Formula & Symmetry & Case & Theory & Remark & Result \\
\hline
YAg$_2$SbS$_4$ & P2/m & n-type conduction & HSE06 + spin-orbit coupling & - & absolute Seebeck coefficient S(T = 900 K) at doping level N = 1e+18 cm⁻³ -468 μV/K; absolute Seebeck coefficient S(T = 900 K) at doping level N = 1e+19 cm⁻³ -393 μV/K; absolute Seebeck coefficient S(T = 900 K) at doping level N = 1e+20 cm⁻³ -219 μV/K; absolute Seebeck coefficient S(T = 900 K) at doping level N = 1e+21 cm⁻³ -94 μV/K \\
Ca$_3$HfZr$_2$N$_6$ & C2/m & n-type conduction & HSE06 + spin-orbit coupling & - & absolute Seebeck coefficient S(T = 900 K) at doping level N = 1e+18 cm⁻³ -616 μV/K; absolute Seebeck coefficient S(T = 900 K) at doping level N = 1e+19 cm⁻³ -419 μV/K; absolute Seebeck coefficient S(T = 900 K) at doping level N = 1e+20 cm⁻³ -227 μV/K; absolute Seebeck coefficient S(T = 900 K) at doping level N = 1e+21 cm⁻³ -76 μV/K \\
pyrochlore lanthanum dititanate & Fd$\bar{3}$m & p-type carriers & HSE06 + spin-orbit coupling & - & absolute Seebeck coefficient S(T = 900 K) at doping level N = 1e+18 cm⁻³ 804 μV/K; absolute Seebeck coefficient S(T = 900 K) at doping level N = 1e+19 cm⁻³ 605 μV/K; absolute Seebeck coefficient S(T = 900 K) at doping level N = 1e+20 cm⁻³ 408 μV/K; absolute Seebeck coefficient S(T = 900 K) at doping level N = 1e+21 cm⁻³ 213 μV/K \\
Cu$_2$CdSiSe$_2$S$_2$ & C2 & n-type conduction & r²SCAN + spin-orbit coupling & - & absolute Seebeck coefficient S(T = 900 K) at doping level N = 1e+18 cm⁻³ -415 μV/K; absolute Seebeck coefficient S(T = 900 K) at doping level N = 1e+19 cm⁻³ -228 μV/K; absolute Seebeck coefficient S(T = 900 K) at doping level N = 1e+20 cm⁻³ -94 μV/K \\
Ca$_2$ZrTiSi$_2$O$_{10}$ & P$\bar{1}$ & n-type conduction & r²SCAN + spin-orbit coupling & The electrons are so heavy that they may hop rather than move in bands, which the calculation assumes & absolute Seebeck coefficient S(T = 900 K) at doping level N = 1e+18 cm⁻³ -792 μV/K; absolute Seebeck coefficient S(T = 900 K) at doping level N = 1e+19 cm⁻³ -594 μV/K; absolute Seebeck coefficient S(T = 900 K) at doping level N = 1e+20 cm⁻³ -395 μV/K; absolute Seebeck coefficient S(T = 900 K) at doping level N = 1e+21 cm⁻³ -191 μV/K \\
Pd2GeO6 & C2/m & holes & HSE06 + spin-orbit coupling & - & absolute Seebeck coefficient S(T = 900 K) at doping level N = 1e+18 cm⁻³ 840 μV/K; absolute Seebeck coefficient S(T = 900 K) at doping level N = 1e+19 cm⁻³ 642 μV/K; absolute Seebeck coefficient S(T = 900 K) at doping level N = 1e+20 cm⁻³ 444 μV/K; absolute Seebeck coefficient S(T = 900 K) at doping level N = 1e+21 cm⁻³ 248 μV/K \\
Ca4Bi6O13 & Amm2 & holes & r²SCAN + spin-orbit coupling & - & absolute Seebeck coefficient S(T = 900 K) at doping level N = 1e+18 cm⁻³ 763 μV/K; absolute Seebeck coefficient S(T = 900 K) at doping level N = 1e+19 cm⁻³ 565 μV/K; absolute Seebeck coefficient S(T = 900 K) at doping level N = 1e+20 cm⁻³ 368 μV/K; absolute Seebeck coefficient S(T = 900 K) at doping level N = 1e+21 cm⁻³ 181 μV/K \\
Ba2Mg2As2O & C2/m & holes & HSE06 + spin-orbit coupling & - & absolute Seebeck coefficient S(T = 900 K) at doping level N = 1e+18 cm⁻³ 737 μV/K; absolute Seebeck coefficient S(T = 900 K) at doping level N = 1e+19 cm⁻³ 539 μV/K; absolute Seebeck coefficient S(T = 900 K) at doping level N = 1e+20 cm⁻³ 342 μV/K; absolute Seebeck coefficient S(T = 900 K) at doping level N = 1e+21 cm⁻³ 158 μV/K \\
Ag$_5$PTe$_2$S$_4$ & Amm2 & p-type carriers & r²SCAN + spin-orbit coupling & The undoped crystal's own electrons and holes change the coefficient by 10 μV/K or more up to 10²⁰ per cm³ at 300 K, up to 10²¹ at 600 K and up to 10²¹ at 900 K, and the second set's often at heavier doping and lower temperature too. Those values, of which some even have their sign reversed, hang on the overlap, and on giving electrons and holes the same relaxation time. r2SCAN can close a real gap. HSE06 gives these bands a gap of 0.16 eV & absolute Seebeck coefficient S(T = 900 K) at doping level N = 1e+18 cm⁻³ -60 μV/K; absolute Seebeck coefficient S(T = 900 K) at doping level N = 1e+19 cm⁻³ -58 μV/K; absolute Seebeck coefficient S(T = 900 K) at doping level N = 1e+20 cm⁻³ -39 μV/K; absolute Seebeck coefficient S(T = 900 K) at doping level N = 1e+21 cm⁻³ 97 μV/K \\
K2Sn(NH2)6 & R-3 & holes & r²SCAN + spin-orbit coupling & The holes are so heavy that they may hop rather than move in bands, which the calculation assumes & absolute Seebeck coefficient S(T = 900 K) at doping level N = 1e+18 cm⁻³ 838 μV/K; absolute Seebeck coefficient S(T = 900 K) at doping level N = 1e+19 cm⁻³ 640 μV/K; absolute Seebeck coefficient S(T = 900 K) at doping level N = 1e+20 cm⁻³ 441 μV/K; absolute Seebeck coefficient S(T = 900 K) at doping level N = 1e+21 cm⁻³ 241 μV/K \\
As2Se2S & R3m & holes & r²SCAN + spin-orbit coupling & The undoped crystal's own electrons and holes change the coefficient by 10 μV/K or more up to 10¹⁸ per cm³ at 600 K and up to 10¹⁹ at 900 K, and the second set's often at heavier doping and lower temperature too. Those values hang on the gap, and on giving electrons and holes the same relaxation time. r2SCAN usually makes a gap too narrow. HSE06 gives these bands a gap of 0.97 eV & absolute Seebeck coefficient S(T = 900 K) at doping level N = 1e+19 cm⁻³ 451 μV/K; absolute Seebeck coefficient S(T = 900 K) at doping level N = 1e+20 cm⁻³ 345 μV/K; absolute Seebeck coefficient S(T = 900 K) at doping level N = 1e+21 cm⁻³ 159 μV/K \\
cubic La2O3 & Ia-3 & electrons & HSE06 + spin-orbit coupling & - & absolute Seebeck coefficient S(T = 900 K) at doping level N = 1e+18 cm⁻³ -579 μV/K; absolute Seebeck coefficient S(T = 900 K) at doping level N = 1e+19 cm⁻³ -382 μV/K; absolute Seebeck coefficient S(T = 900 K) at doping level N = 1e+20 cm⁻³ -194 μV/K \\